## Ca8MgCu2 (C2/m)
r2SCAN results
unscreened Drude plasma frequency ħω_p: 2.77 eV
minimum unscreened plasma energy over polarizations: 2.53 eV
ħω of the lowest plasmon: 9.29 eV
−ε′/ε″ (633 nm): 1.6
solar-weighted absorptance of an optically thick sample: 27 %
VLT (10 nm film): 55 %

## tetragonal CuIr5Mg2B2 (#127)
r2SCAN results
unscreened Drude plasma frequency ħω_p: 4.97 eV
−ε′/ε″ (633 nm): 0.20
solar-weighted absorptance of an optically thick sample: 41 %
VLT (10 nm film): 32 %
absorptive part ε_2 of the interband dielectric function averaged from 800 to 2500 nm: 28

## HfRhIn5 (P4/mmm)
r2SCAN results
unscreened Drude plasma frequency ħω_p: 5.03 eV
minimum unscreened plasma energy over polarizations: 3.78 eV
ħω of the lowest plasmon: 12.55 eV
solar-weighted absorptance of an optically thick sample: 41 %
VLT (10 nm film): 22 %
hyperbolic spectral bandwidth Δ(ħω): 0.00 eV

## MgNiCuZn (F-43m)
r2SCAN results
unscreened Drude plasma frequency ħω_p: 7.62 eV
ħω of the lowest plasmon: 13.51 eV
−ε′/ε″ (633 nm): 0.58
solar-weighted absorptance of an optically thick sample: 29 %
VLT (10 nm film): 36 %
absorptive part ε_2 of the interband dielectric function averaged from 800 to 2500 nm: 9.8

## Sc5Pt2Sb (I4/mcm)
r2SCAN results
unscreened Drude plasma frequency ħω_p: 1.65 eV
minimum unscreened plasma energy over polarizations: 1.43 eV
ħω of the lowest plasmon: 13.86 eV
−ε′/ε″ (633 nm): 0.21
solar-weighted absorptance of an optically thick sample: 47 %
VLT (10 nm film): 41 %

## cubic TbH2 (#225)
r2SCAN results
unscreened Drude plasma frequency ħω_p: 4.76 eV
ħω of the lowest plasmon: 1.68 eV
onset of interband transitions: 2.10 eV
width of the transparency window above the plasmon: 0.42 eV
solar-weighted absorptance of an optically thick sample: 49 %
VLT (10 nm film): 73 %

## cubic Ni6Mg2B (#225)
r2SCAN results
unscreened Drude plasma frequency ħω_p: 3.01 eV
ħω of the lowest plasmon: 16.32 eV
−ε′/ε″ (633 nm): 0.39
solar-weighted absorptance of an optically thick sample: 37 %
VLT (10 nm film): 29 %
absorptive part ε_2 of the interband dielectric function averaged from 800 to 2500 nm: 55

## LaIrGaN (P4/nmm)
r2SCAN results
unscreened Drude plasma frequency ħω_p: 3.21 eV
minimum unscreened plasma energy over polarizations: 2.20 eV
ħω of the lowest plasmon: 1.79 eV
width of the transparency window above the plasmon: 0.00 eV
solar-weighted absorptance of an optically thick sample: 52 %
VLT (10 nm film): 46 %

## orthorhombic GaPt2La2 (#65)
r2SCAN results
unscreened Drude plasma frequency ħω_p: 3.86 eV
minimum unscreened plasma energy over polarizations: 3.63 eV
ħω of the lowest plasmon: 12.48 eV
−ε′/ε″ (633 nm): 0.23
solar-weighted absorptance of an optically thick sample: 45 %
VLT (10 nm film): 35 %

## orthorhombic Ga5InMg7 (#44)
r2SCAN results
unscreened Drude plasma frequency ħω_p: 5.86 eV
minimum unscreened plasma energy over polarizations: 4.55 eV
ħω of the lowest plasmon: 12.43 eV
−ε′/ε″ (633 nm): 1.7
solar-weighted absorptance of an optically thick sample: 15 %
VLT (10 nm film): 16 %

## tetragonal RhRuNi2 (#119)
r2SCAN results
unscreened Drude plasma frequency ħω_p: 5.64 eV
minimum unscreened plasma energy over polarizations: 3.32 eV
ħω of the lowest plasmon: 9.02 eV
−ε′/ε″ (633 nm): 0.74
solar-weighted absorptance of an optically thick sample: 23 %
VLT (10 nm film): 9 %

## Sc2MgO (R3m)
r2SCAN results
unscreened Drude plasma frequency ħω_p: 2.63 eV
minimum unscreened plasma energy over polarizations: 1.42 eV
ħω of the lowest plasmon: 9.02 eV
−ε′/ε″ (633 nm): 0.32
solar-weighted absorptance of an optically thick sample: 40 %
VLT (10 nm film): 35 %